* Na2CuBe3P3 (P63mc): PBEsol net moment per formula unit 0.00 μB
* Ti₈Ge₁₆O₄₇Se (No. 1): HSE06 total spin moment per formula unit 0.00 μB
* intermetallic CrGa₂ (No. 191): PBEsol (remark: other calculations of this phase find no net moment) total magnetic moment per formula unit 2.75 μB
* YNbO₃ (yttrium niobium oxide) (No. 4): r²SCAN total spin moment 0.00 μB/formula unit
* ZrNbC (zirconium niobium carbide) (No. 62): r²SCAN total spin moment per formula unit 0.00 μB
* MnNiS₂ (manganese nickel sulfide) (No. 160): rev-vdW-DF2 (remark: not the ground state) total spin moment per formula unit 2.33 μB
* intermetallic SrCo₂Ga₃Al₆ (No. 191): r²SCAN magnetic moment per formula unit 0.00 μB
* intermetallic Re₄CoAl₃ (No. 123): r²SCAN total magnetic moment 0.31 μB per formula unit
* NaNpW₂O₈ (sodium neptunium tungsten oxide) (No. 82): r²SCAN magnetic moment 0.00 μB per formula unit
* Mn3Fe2Pt3 (R-3m): r²SCAN (remark: the magnetic order is undecided) magnetic moment per formula unit 0.00 μB
* Rb₃Ti₈O₈N₄ (No. 155): r²SCAN magnetic moment per formula unit 0.00 μB
* ZnSnN₂ (zinc tin nitride) (No. 156): HSE06 magnetic moment 0.00 μB per formula unit
* NaMn4O8 (C2/m): r2SCAN+U (remark: the magnetic order is undecided) total magnetic moment per formula unit 5.00 μB
* intermetallic Cr₄Ni₁₅Ga (No. 123): r²SCAN total magnetic moment per formula unit 7.89 μB
* K3SbTe3 (P213): r2SCAN+rVV10 magnetic moment per formula unit 0.00 μB
* BaIn2ZrSe6 (P-1): r²SCAN total spin moment per formula unit 0.00 μB
* CeIrSi2 (Cmcm): r²SCAN total magnetic moment 0.00 μB/formula unit
* RbCoRhCl₆ (rubidium cobalt rhodium chloride) (No. 5): r2SCAN+U+rVV10 total spin moment 3.00 μB/formula unit
* MgGaF₅ (magnesium gallium fluoride) (No. 15): r²SCAN magnetic moment per formula unit 0.00 μB
* Sc4CoRu (I422): r²SCAN net magnetic moment 0.00 μB per formula unit
* Sn2SeBr2 (C2/m): r2SCAN+rVV10 net moment 0.00 μB per formula unit
* Li₂ZnCl₄ (lithium zinc chloride) (No. 82): r2SCANh total spin moment 0.00 μB per formula unit
* CsCl-type MgRh (Pm-3m): r²SCAN total spin moment 0.00 μB per formula unit
* Ag₂HgSiSe₂S₂ (No. 5): r2SCAN+rVV10 net magnetic moment 0.00 μB/formula unit
* TlGe₂₃Si₁₁O₆₈(AsO₄) (No. 1): r²SCAN magnetic moment per formula unit 0.00 μB
* TlFeO₂F₂ (No. 2): PBE+U magnetic moment per formula unit 0.00 μB
* TiFePd (Imma): PBE (remark: doubtful; another spin order may be lower) magnetic moment 1.21 μB per formula unit
* InGa₇Si₈O₂₈ (No. 1): r²SCAN magnetic moment 0.00 μB/formula unit
* Y₂Mn₂Ga₂C (yttrium manganese gallium carbide) (No. 12): r²SCAN magnetic moment 0.00 μB per formula unit
* Ti6Co5Rh (Immm): r²SCAN magnetic moment 5.27 μB per formula unit
* TlIF₆ (No. 148): r2SCAN+rVV10 net moment 0.00 μB/formula unit
* Sc(OH)2Br (P21/m): r2SCAN+rVV10 magnetic moment 0.00 μB per formula unit